First-principles data

* CuMgO2 (P21/m): r²SCAN E_above_hull 67 meV/atom, cohesive energy 4.63 eV atom⁻¹, D_calc 5.03 g/cm³
* Am(NO3)(SO4)·3H2O (#11): r2SCAN+rVV10 E_above_hull 0.0 meV/atom, cohesive energy 4.18 eV atom⁻¹, D_calc 4.03 g/cm³, ΔE_f with SOC -1.400 eV atom⁻¹
* Tl2ZrI2Br4 (C2/m): r2SCAN+rVV10 E_above_hull 11 meV/atom, cohesive energy 3.38 eV atom⁻¹, D_calc 5.75 g/cm³, ΔE_f with SOC -1.168 eV atom⁻¹
* AgSb(SO4)2 (#148): r²SCAN E_above_hull 52 meV/atom, cohesive energy 4.05 eV atom⁻¹, D_calc 4.55 g/cm³, ΔE_f with SOC -1.210 eV atom⁻¹
* Li4FeCrO6 (#1): r2SCAN+U E_above_hull 50 meV/atom, D_calc 3.78 g/cm³
* Ca2AsI (#166): r2SCAN+rVV10 E_above_hull 0.0 meV/atom, cohesive energy 3.89 eV atom⁻¹, D_calc 3.85 g/cm³, ΔE_f with SOC -1.645 eV atom⁻¹
* RaFe2S4 (#87): r²SCAN E_above_hull 0.0 meV/atom, cohesive energy 4.39 eV atom⁻¹, D_calc 4.67 g/cm³, ΔE_f with SOC -1.158 eV atom⁻¹
* ordered AlSb0.75As0.25 (#215): r2SCAN+rVV10 E_above_hull 25 meV/atom, cohesive energy 3.61 eV atom⁻¹, D_calc 4.14 g/cm³, ΔE_f with SOC -0.304 eV atom⁻¹